First-principles data

With PBE, we obtain for SnGe3 (P-4m2) a unit cell volume of 107.4 Å³, a number of formula units Z of 1 and a volume per atom of 26.86 Å³. With r2SCAN, we obtain for Co5Al3Ga3 (Imm2) a volume of the unit cell of 267.0 Å³ and a number of formula units Z of 2. Calculations on AgBa4Na2KTe4F4 (P-42m, #111) with r²SCAN+rVV10 yield a conventional cell volume (Z = 1) of 436.6 Å³ and a volume per atom of 27.29 Å³. With SevenNet-0 (machine-learned potential), we obtain for TaMo7 (P4/mmm) a unit-cell volume (Z = 1) of 129.5 Å³ and a volume per atom of 16.19 Å³. Calculations on Ga5InNi4 (Cm, #8) with PET-OMat-S (machine-learned potential) yield a unit cell volume of 295.0 Å³, a number of formula units Z of 2 and a volume per atom of 14.75 Å³. With r2SCAN, we obtain for Na2HOBr (P21/m) a cell volume V (Z = 2) of 165.9 Å³ and a volume per atom of 16.59 Å³. Calculations on LiClF6 (R-3, #148) with PET-MAD-S 1.6 (machine-learned potential) (remark: doubtful: it relaxed to a cell whose proportions differ from the given one's by over 8%) yield a cell volume V (hexagonal axes, Z = 3) of 319.0 Å³ and a volume per atom of 13.29 Å³. Calculations on MnAs2O6 (P-31m, #162) with HSE06 yield a cell volume V (Z = 1) of 94.05 Å³. Calculations on PtMn (P4/mmm) with PET-OMat-S (machine-learned potential) (remark: doubtful: it relaxed to a cell whose proportions differ from the given one's by over 8%) yield a cell volume V of 29.97 Å³ and a number of atoms in the cell of 2. With rev-vdW-DF2, we obtain for BiSbAsTe3SI (Pm, #6) a volume of the unit cell (16 atoms) of 505.8 Å³ and a volume per atom of 31.61 Å³. With PBEsol, we obtain for Ta6Nb4O7 (P4/mmm) a cell volume V (Z = 1) of 222.4 Å³. With SevenNet-0 (machine-learned potential), we obtain for ordered SrHf0.5Zr0.5O3 (P4/mmm, #123) a conventional cell volume of 145.0 Å³ and a number of atoms in the cell of 10. With HSE06, we obtain for CoB (Pnma, #62) a unit cell volume (8 atoms) of 59.33 Å³. Calculations on CuGaS2 (R3m) with PET-OMat-S (machine-learned potential) yield a unit cell volume (hexagonal axes) of 231.8 Å³, a number of formula units Z of 3 and a volume per atom of 19.32 Å³. Calculations on MoGa3O6 (P-3m1, #164) with r²SCAN+rVV10 yield a unit-cell volume (10 atoms) of 105.3 Å³. With PBEsol, we obtain for FeCo (R-3m, #166) a unit cell volume (hexagonal axes) of 65.53 Å³ and a number of atoms in the cell of 6. Calculations on BiBaAs (P2_1/m, #11) with SevenNet-0 (machine-learned potential) (remark: doubtful) yield a conventional cell volume (Z = 2) of 206.1 Å³. Calculations on Mg2As2O7 (P2_1, #4) with r2SCAN yield a cell volume V of 261.1 Å³, a number of atoms in the cell of 22 and a volume per atom of 11.87 Å³. With SevenNet-l3i5 (machine-learned potential), we obtain for CdZn3O4 (I-42m) a cell volume V of 214.9 Å³ and a number of formula units Z of 2. With mBEEF, we obtain for Sn2OFBr (Cmme, #67) a unit cell volume (20 atoms) of 420.9 Å³. With PET-OMat-S (machine-learned potential), we obtain for V2Ti2SiGe (I4mm, #107) a volume of the unit cell of 178.4 Å³ and a number of formula units Z of 2. Calculations on TlK2ClF4 (P4/mmm, #123) with r2SCAN yield a unit-cell volume (Z = 1) of 142.0 Å³. With r2SCAN, we obtain for α-W2C (P-3m1, #164) a unit-cell volume (Z = 1) of 37.47 Å³ and a volume per atom of 12.49 Å³. Calculations on ordered Sn0.5Si0.5C6 (R3m, #160) with GFN1-xTB (tight binding) yield a cell volume (hexagonal axes) of 309.4 Å³ and a number of atoms in the cell of 42. With HSEsol, we obtain for hexagonal ErSi2 a unit cell volume (3 atoms) of 54.00 Å³. Calculations on BaSrIr2Ge6 (Amm2) with PBEsol yield a unit cell volume of 406.5 Å³ and a number of atoms in the cell of 20. Calculations on InAgTeSe (Pmm2, #25) with PBE yield a cell volume (4 atoms) of 128.8 Å³. With r2SCAN, we obtain for Y2RhZn (P21/m) a cell volume V of 178.1 Å³ and a number of formula units Z of 2. With r2SCAN, we obtain for ZnIrNbMg (F-43m, #216) a unit-cell volume (16 atoms) of 249.8 Å³ and a volume per atom of 15.61 Å³. With Stillinger-Weber (force field), we obtain for Zn5SSe3Te (Imm2, #44) a volume of the conventional unit cell of 469.0 Å³, a number of formula units Z of 2 and a volume per atom of 23.45 Å³. Calculations on Ti4Mo (I4/m) with r2SCAN yield a volume of the unit cell (10 atoms) of 168.7 Å³. With r²SCAN+rVV10, we obtain for BiIn2SbS6 (Pmn21) a volume of the unit cell (Z = 2) of 476.4 Å³.